DFT results

At the r2SCAN with HSE06 band edges level, an Y vacancy in trigonal Rb2TbYO4 in P-3m1 shows a zero-phonon line for electron capture in charge state -2 of 2.85 eV, a relaxation energy E_rel (electron capture, initial charge -2) of 0.85 eV, an average phonon energy ⟨ħω⟩ for electron trapping at a defect of charge -2 of 41 meV, a lower limit of the Huang-Rhys parameter for electron capture at q = -2 of 20.8, a classical electron capture barrier ΔEb (initial charge -2) of 1.17 eV and a vertical emission energy for radiative electron capture by the -2 state of 2.00 eV.
At the r2SCAN with HSE06 band edges level, a Zr atom occupying a Hf lattice site in baddeleyite-type hafnium oxide (remark: further charges may be stable) shows a (0/-1) charge transition level above the VBM of 5.36 eV and a (-1/-2) charge transition level above the VBM of 5.61 eV.
According to r2SCAN+rVV10, monoclinic NaBiGeS3 in P2_1/m has a distance to the convex hull of 82 meV atom⁻¹, an E_coh of 3.45 eV/atom, a density of 4.40 g cm⁻³ and a ΔEf with SOC of -0.560 eV/atom.
According to GGA-PBEsol, rhombohedral CaScS2 in R-3m has a room-temperature resistivity of 21.6 uOhm cm.